DFT results

Calculations on YCo2Sb2 (I4/mmm, #139) with r2SCAN meta-GGA yield a field gradient Vzz (Sb) of 18.3 ×10²¹ V/m², a field gradient's asymmetry (Sb) of 0.00, a quadrupole coupling size (Sb) of 240 MHz and a highest NQR line (Sb) of 72.1 MHz.